Calculated properties

Compound; Space group; Method; Result
YScPd2Ga2; P-3m1; DFT-r2SCAN; "energy above the convex hull 8 meV per atom; crystal binding energy relative to isolated atoms 4.58 eV/atom; density of states at the Fermi level 0.52 per eV per atom; γ_band 7.32 mJ/(mol K²); calculated density 7.22 g/cm^3"
Hf4AuC2Sb; P-6m2; DFT-r2SCAN; "energy above the convex hull 50 meV per atom; crystal binding energy relative to isolated atoms 6.63 eV/atom; density of states at the Fermi level 0.56 per eV per atom; γ_band 10.64 mJ/(mol K²); calculated density 13.03 g/cm^3; formation enthalpy with spin-orbit coupling -0.806 eV/atom"
Cs4Np3VS8; R-3m; r²SCAN+rVV10; "energy above the convex hull 45 meV per atom; crystal binding energy relative to isolated atoms 4.72 eV/atom; density of states at the Fermi level 0.21 per eV per atom; γ_band 7.8 mJ/(mol K²); calculated density 5.67 g/cm^3; formation enthalpy with spin-orbit coupling -1.731 eV/atom"
Mo4CrSi3; I4/mcm; DFT-r2SCAN; "energy above the convex hull 0.0 meV per atom; crystal binding energy relative to isolated atoms 5.40 eV/atom; density of states at the Fermi level 0.45 per eV per atom; γ_band 8.56 mJ/(mol K²); calculated density 7.80 g/cm^3"